Co$_{3}$Nb$_{2}$Ru$_{3}$ (space group Pmmm, orthorhombic)
functional: r2SCAN
elastic constant (C11): 332 GPa
elastic constant (C12): 150 GPa
elastic constant (C13): 175 GPa
elastic constant (C22): 301 GPa
elastic constant (C23): 180 GPa
elastic constant (C33): 322 GPa

O$_{6}$S$_{2}$Ti (space group P2$_{1}$/c, monoclinic)
functional: r2SCAN+U
elastic constant (C46): 41.9 GPa

AlY$_{2}$ (space group Pnma, orthorhombic)
functional: r2SCAN
elastic constant (C11): 91.8 GPa
elastic constant (C12): 31.9 GPa
elastic constant (C13): 31.6 GPa
elastic constant (C22): 100 GPa
elastic constant (C23): 53.0 GPa
elastic constant (C33): 88.6 GPa

BCl$_{14}$Zr$_{6}$ (space group Cmce, orthorhombic)
functional: r2SCAN
elastic constant (C44): 23.5 GPa
elastic constant (C55): 22.0 GPa
elastic constant (C66): 11.2 GPa

ScZr3Co4 (space group Pmmm)
functional: r2SCAN
elastic constant (C11): 227 GPa
elastic constant (C12): 77.2 GPa
elastic constant (C13): 77.1 GPa
elastic constant (C22): 220 GPa
elastic constant (C23): 86.2 GPa
elastic constant (C33): 219 GPa

Ge$_{2}$SeTe (space group Pm, monoclinic)
functional: r2SCAN+rVV10
elastic constant (C46): 7.7 GPa

O$_{6}$PdTeTi (space group P-31c, trigonal)
functional: r2SCAN
elastic constant (C11): 292 GPa
elastic constant (C12): 149 GPa
elastic constant (C13): 80.5 GPa
elastic constant (C33): 155 GPa
elastic constant (C44): 56.2 GPa
elastic constant (C15): 11.1 GPa

SrNi4C2 (space group Cmmm)
functional: r2SCAN
elastic constant (C44): 46.8 GPa
elastic constant (C55): 81.3 GPa
elastic constant (C66): 47.6 GPa

KIn(C2O4)2·4H2O (space group I41/a)
functional: r2SCAN+rVV10
remark: elastically unstable
elastic constant (C11): 110 GPa
elastic constant (C12): 29.4 GPa
elastic constant (C13): 20.1 GPa
elastic constant (C33): 49.3 GPa
elastic constant (C44): 15.5 GPa
elastic constant (C66): -0.1 GPa

MgRu2O6 (space group P42/mnm)
functional: r2SCAN
elastic constant (C11): 243 GPa
elastic constant (C12): 195 GPa
elastic constant (C13): 138 GPa
elastic constant (C33): 423 GPa
elastic constant (C44): 95.6 GPa
elastic constant (C66): 195 GPa

AgInSnZr (space group Pmmm, orthorhombic)
functional: r2SCAN
elastic constant (C11): 155 GPa
elastic constant (C12): 73.5 GPa
elastic constant (C13): 64.6 GPa
elastic constant (C22): 145 GPa
elastic constant (C23): 72.9 GPa
elastic constant (C33): 134 GPa

BaF$_{8}$Y$_{2}$ (space group C2/m, monoclinic)
functional: r2SCAN
elastic constant (C11): 187 GPa
elastic constant (C12): 46.4 GPa
elastic constant (C13): 47.1 GPa
elastic constant (C22): 176 GPa
elastic constant (C23): 56.5 GPa
elastic constant (C33): 154 GPa